Computed values

elemental silicon-I, defect pair of a Ni interstitial and substitutional Sn (Ni_i–Sn_Si) | DFT-HSE06 | net spin moment at charge +1 1 μB
Ca3Cr3N5 (P-1) | DFT-r2SCAN | shortest Cr–N distance 1.79 Å | shortest Ca–N distance 2.36 Å
film of cubic ScSe(100) on rhombohedral CsICl2(11-20) | r2SCAN+rVV10 | minimum interfacial distance 2.32 Å | interface dipole -1.08 eV
CsRb2KCl4 (P2/m) | r2SCAN+rVV10 | K quadrupolar coupling magnitude 0.579 MHz | position of the highest-frequency peak in the potassium NQR spectrum 0.295 MHz
Ba2WS5 (I4mm) | HSE06+SOC | intrinsic carrier concentration ni at T = 600 K 7.2e+14 cm⁻³ | intrinsic carrier concentration ni at T = 900 K 7.4e+16 cm⁻³
CaCuN (P42/mmc), interstitial Cu, in the growth that favours it most | r2SCAN with HSE06 band edges | ΔHf (EF = E_VBM + Eg/2) 2.52 eV
Ti2C (dititanium carbide) (Fd-3m), temp. 600 K | DFT-r2SCAN | frequency at 50% cumulative lattice thermal conductivity 118 cm-1 | frequency at 90% cumulative lattice thermal conductivity 205 cm-1
Ga2GeN (P63/mmc) | DFT-r2SCAN | ρ_calc 6.768 g/cm^3 | mean nearest-neighbor separation 2.317 Å | lattice constant a 3.166 Å | cell length c 12.78 Å | mean bond length between the Ga site and its 3 nearest neighbours 2.188 Å